Simulation summary

With r2SCAN + SOC, we obtain for holes in CaMg₃O₄ in Cmmm a Seebeck coefficient at 900 K (doping 1e+18 per cm³) of 815 μV/K, a Seebeck coefficient at 900 K (doping 1e+19 per cm³) of 617 μV/K, a Seebeck coefficient at 900 K (doping 1e+20 per cm³) of 421 μV/K and a Seebeck coefficient at 900 K (doping 1e+21 per cm³) of 237 μV/K.

Calculations on electrons in NaBC₆H₃F₅ in P2₁ with r2SCAN + SOC yield a Seebeck coefficient at 900 K (doping 1e+18 per cm³) of -586 μV/K, a Seebeck coefficient at 900 K (doping 1e+19 per cm³) of -388 μV/K and a Seebeck coefficient at 900 K (doping 1e+20 per cm³) of -196 μV/K.

Calculations on holes in CsMgAsO₄·6H₂O in F4̄3m with HSE06 + SOC (remark: The holes are so heavy that they may hop rather than move in bands, which the calculation assumes) yield a Seebeck coefficient at 900 K (doping 1e+18 per cm³) of 841 μV/K, a Seebeck coefficient at 900 K (doping 1e+19 per cm³) of 642 μV/K, a Seebeck coefficient at 900 K (doping 1e+20 per cm³) of 444 μV/K and a Seebeck coefficient at 900 K (doping 1e+21 per cm³) of 243 μV/K.

Calculations on electrons in BiIn₂S₄ in Imma with HSE06 + SOC yield a Seebeck coefficient at 900 K (doping 1e+18 per cm³) of -11 μV/K, a Seebeck coefficient at 900 K (doping 1e+19 per cm³) of -11 μV/K, a Seebeck coefficient at 900 K (doping 1e+20 per cm³) of -11 μV/K and a Seebeck coefficient at 900 K (doping 1e+21 per cm³) of -8 μV/K.

With r2SCAN + SOC, we obtain for electrons in delafossite CuLaO₂ a Seebeck coefficient at 900 K (doping 1e+18 per cm³) of -720 μV/K, a Seebeck coefficient at 900 K (doping 1e+19 per cm³) of -522 μV/K, a Seebeck coefficient at 900 K (doping 1e+20 per cm³) of -326 μV/K and a Seebeck coefficient at 900 K (doping 1e+21 per cm³) of -146 μV/K.

Calculations on holes in CaO₆SnTe in P312 with HSE06 + SOC (remark: The holes are so heavy that they may hop rather than move in bands, which the calculation assumes) yield a Seebeck coefficient at 900 K (doping 1e+18 per cm³) of 895 μV/K, a Seebeck coefficient at 900 K (doping 1e+19 per cm³) of 696 μV/K, a Seebeck coefficient at 900 K (doping 1e+20 per cm³) of 498 μV/K and a Seebeck coefficient at 900 K (doping 1e+21 per cm³) of 301 μV/K.

Calculations on holes in F₂La₂O₇Ta₂ in C2/m with r2SCAN + SOC yield a Seebeck coefficient at 900 K (doping 1e+18 per cm³) of 773 μV/K, a Seebeck coefficient at 900 K (doping 1e+19 per cm³) of 575 μV/K, a Seebeck coefficient at 900 K (doping 1e+20 per cm³) of 376 μV/K and a Seebeck coefficient at 900 K (doping 1e+21 per cm³) of 180 μV/K.

Calculations on electrons in AgCuIn₂S₄ in I4̄ with HSE06 + SOC yield a Seebeck coefficient at 900 K (doping 1e+18 per cm³) of -405 μV/K, a Seebeck coefficient at 900 K (doping 1e+19 per cm³) of -216 μV/K and a Seebeck coefficient at 900 K (doping 1e+20 per cm³) of -79 μV/K.

Calculations on electrons in anti-Ruddlesden-Popper Ba₄Bi₂O with r2SCAN + SOC (remark: The undoped crystal's own electrons and holes change the coefficient by 10 μV/K or more up to 10¹⁸ per cm³ at 600 K and up to 10¹⁹ at 900 K, and the second set's often at heavier doping and lower temperature too. Those values hang on the gap, and on giving electrons and holes the same relaxation time. r2SCAN usually makes a gap too narrow. HSE06 gives these bands a gap of 0.48 eV) yield a Seebeck coefficient at 900 K (doping 1e+18 per cm³) of -49 μV/K, a Seebeck coefficient at 900 K (doping 1e+19 per cm³) of -236 μV/K, a Seebeck coefficient at 900 K (doping 1e+20 per cm³) of -145 μV/K and a Seebeck coefficient at 900 K (doping 1e+21 per cm³) of -92 μV/K.

Calculations on holes in ZnHfN2 in P3m1 with r2SCAN + SOC yield a Seebeck coefficient at 900 K (doping 1e+18 per cm³) of 686 μV/K, a Seebeck coefficient at 900 K (doping 1e+19 per cm³) of 488 μV/K, a Seebeck coefficient at 900 K (doping 1e+20 per cm³) of 298 μV/K and a Seebeck coefficient at 900 K (doping 1e+21 per cm³) of 153 μV/K.

Calculations on electrons in DyRh3C in Pm-3m with r2SCAN + SOC (remark: The undoped crystal's own electrons and holes change the coefficient by 10 μV/K or more up to 10²¹ per cm³ at 300 K, up to 10²¹ at 600 K and up to 10²¹ at 900 K, and the second set's often at heavier doping and lower temperature too. Those values hang on the overlap, and on giving electrons and holes the same relaxation time. r2SCAN can close a real gap. In the DFT code and without spin-orbit coupling, HSE06 gives these bands no gap) yield a Seebeck coefficient at 900 K (doping 1e+18 per cm³) of -7 μV/K, a Seebeck coefficient at 900 K (doping 1e+19 per cm³) of -7 μV/K, a Seebeck coefficient at 900 K (doping 1e+20 per cm³) of -10 μV/K and a Seebeck coefficient at 900 K (doping 1e+21 per cm³) of -27 μV/K.

With HSE06 + SOC, we obtain for holes in N₂O₄ in P1̄ a Seebeck coefficient at 900 K (doping 1e+18 per cm³) of 800 μV/K, a Seebeck coefficient at 900 K (doping 1e+19 per cm³) of 602 μV/K, a Seebeck coefficient at 900 K (doping 1e+20 per cm³) of 404 μV/K and a Seebeck coefficient at 900 K (doping 1e+21 per cm³) of 208 μV/K.

Calculations on holes in BaBr₂O₆ in C2/c with HSE06 + SOC yield a Seebeck coefficient at 900 K (doping 1e+18 per cm³) of 832 μV/K, a Seebeck coefficient at 900 K (doping 1e+19 per cm³) of 633 μV/K, a Seebeck coefficient at 900 K (doping 1e+20 per cm³) of 435 μV/K and a Seebeck coefficient at 900 K (doping 1e+21 per cm³) of 236 μV/K.

Calculations on holes in CdSnSbAs in I212121 with r2SCAN + SOC (remark: The undoped crystal's own electrons and holes change the coefficient by 10 μV/K or more up to 10¹⁹ per cm³ at 300 K, up to 10¹⁹ at 600 K and up to 10²⁰ at 900 K, and the second set's often at heavier doping and lower temperature too. Those values, of which some even have their sign reversed, hang on the gap, and on giving electrons and holes the same relaxation time. r2SCAN usually makes a gap too narrow. HSE06 gives these bands a gap of 0.01 eV) yield a Seebeck coefficient at 900 K (doping 1e+18 per cm³) of -76 μV/K, a Seebeck coefficient at 900 K (doping 1e+19 per cm³) of -16 μV/K, a Seebeck coefficient at 900 K (doping 1e+20 per cm³) of 180 μV/K and a Seebeck coefficient at 900 K (doping 1e+21 per cm³) of 96 μV/K.

With HSE06 + SOC, we obtain for electrons in Ca₂GePd₂ in Fdd2 a Seebeck coefficient at 900 K (doping 1e+18 per cm³) of -5 μV/K, a Seebeck coefficient at 900 K (doping 1e+19 per cm³) of -6 μV/K, a Seebeck coefficient at 900 K (doping 1e+20 per cm³) of -14 μV/K and a Seebeck coefficient at 900 K (doping 1e+21 per cm³) of -58 μV/K.

With r2SCAN + SOC, we obtain for electrons in Sr3TiO5 in I4/mcm a Seebeck coefficient at 900 K (doping 1e+18 per cm³) of -755 μV/K, a Seebeck coefficient at 900 K (doping 1e+19 per cm³) of -557 μV/K, a Seebeck coefficient at 900 K (doping 1e+20 per cm³) of -360 μV/K and a Seebeck coefficient at 900 K (doping 1e+21 per cm³) of -172 μV/K.

With r2SCAN + SOC, we obtain for holes in OSe₃Te in P1 (remark: The undoped crystal's own electrons and holes change the coefficient by 10 μV/K or more up to 10¹⁸ per cm³ at 900 K, and the second set's often at heavier doping and lower temperature too. Those values hang on the gap, and on giving electrons and holes the same relaxation time. r2SCAN usually makes a gap too narrow. HSE06 gives these bands a gap of 1.70 eV) a Seebeck coefficient at 900 K (doping 1e+18 per cm³) of 659 μV/K, a Seebeck coefficient at 900 K (doping 1e+19 per cm³) of 474 μV/K, a Seebeck coefficient at 900 K (doping 1e+20 per cm³) of 280 μV/K and a Seebeck coefficient at 900 K (doping 1e+21 per cm³) of 109 μV/K.

With r2SCAN + SOC, we obtain for electrons in 2H-CuScO2 in P63/mmc a Seebeck coefficient at 900 K (doping 1e+18 per cm³) of -783 μV/K, a Seebeck coefficient at 900 K (doping 1e+19 per cm³) of -585 μV/K, a Seebeck coefficient at 900 K (doping 1e+20 per cm³) of -389 μV/K and a Seebeck coefficient at 900 K (doping 1e+21 per cm³) of -204 μV/K.

With r2SCAN + SOC, we obtain for holes in Y2Se2S in Cmcm (remark: The undoped crystal's own electrons and holes change the coefficient by 10 μV/K or more up to 10¹⁸ per cm³ at 900 K, and the second set's often at heavier doping and lower temperature too. Those values hang on the gap, and on giving electrons and holes the same relaxation time. r2SCAN usually makes a gap too narrow. HSE06 gives these bands a gap of 1.27 eV) a Seebeck coefficient at 900 K (doping 1e+18 per cm³) of 506 μV/K, a Seebeck coefficient at 900 K (doping 1e+19 per cm³) of 396 μV/K, a Seebeck coefficient at 900 K (doping 1e+20 per cm³) of 211 μV/K and a Seebeck coefficient at 900 K (doping 1e+21 per cm³) of 86 μV/K.

Calculations on holes in OsSiZr in Pnma with r2SCAN + SOC (remark: The undoped crystal's own electrons and holes change the coefficient by 10 μV/K or more up to 10²⁰ per cm³ at 300 K, up to 10²¹ at 600 K and up to 10²¹ at 900 K, and the second set's often at heavier doping and lower temperature too. Those values, of which some even have their sign reversed, hang on the overlap, and on giving electrons and holes the same relaxation time. HSE06 gives these bands a gap of 0.02 eV) yield a Seebeck coefficient at 900 K (doping 1e+18 per cm³) of -26 μV/K, a Seebeck coefficient at 900 K (doping 1e+19 per cm³) of -25 μV/K, a Seebeck coefficient at 900 K (doping 1e+20 per cm³) of -19 μV/K and a Seebeck coefficient at 900 K (doping 1e+21 per cm³) of 37 μV/K.

Calculations on electrons in Ag₃AsS₄ in P4̄3n with r2SCAN + SOC (remark: The undoped crystal's own electrons and holes change the coefficient by 10 μV/K or more up to 10¹⁸ per cm³ at 900 K, and the second set's often at heavier doping and lower temperature too. Those values hang on the gap, and on giving electrons and holes the same relaxation time. r2SCAN usually makes a gap too narrow. HSE06 gives these bands a gap of 1.38 eV) yield a Seebeck coefficient at 900 K (doping 1e+18 per cm³) of -283 μV/K, a Seebeck coefficient at 900 K (doping 1e+19 per cm³) of -276 μV/K, a Seebeck coefficient at 900 K (doping 1e+20 per cm³) of -145 μV/K and a Seebeck coefficient at 900 K (doping 1e+21 per cm³) of -104 μV/K.

With HSE06 + SOC, we obtain for electrons in ordered AgInTe₁.₅Se₀.₅ in C2 a Seebeck coefficient at 900 K (doping 1e+18 per cm³) of -336 μV/K and a Seebeck coefficient at 900 K (doping 1e+19 per cm³) of -164 μV/K.

Calculations on holes in B₄Ba₅F₂O₁₂Zn₂ in C2/c with r2SCAN + SOC (remark: The holes are so heavy that they may hop rather than move in bands, which the calculation assumes) yield a Seebeck coefficient at 900 K (doping 1e+18 per cm³) of 832 μV/K, a Seebeck coefficient at 900 K (doping 1e+19 per cm³) of 633 μV/K, a Seebeck coefficient at 900 K (doping 1e+20 per cm³) of 435 μV/K and a Seebeck coefficient at 900 K (doping 1e+21 per cm³) of 242 μV/K.

With r2SCAN + SOC, we obtain for holes in cuprostibite (Cu₂Sb) (remark: The undoped crystal's own electrons and holes change the coefficient by 10 μV/K or more up to 10²¹ per cm³ at 300 K, up to 10²¹ at 600 K and up to 10²¹ at 900 K, and the second set's often at heavier doping and lower temperature too. Those values hang on the overlap, and on giving electrons and holes the same relaxation time. r2SCAN can close a real gap) a Seebeck coefficient at 900 K (doping 1e+18 per cm³) of 5 μV/K, a Seebeck coefficient at 900 K (doping 1e+19 per cm³) of 5 μV/K, a Seebeck coefficient at 900 K (doping 1e+20 per cm³) of 5 μV/K and a Seebeck coefficient at 900 K (doping 1e+21 per cm³) of 5 μV/K.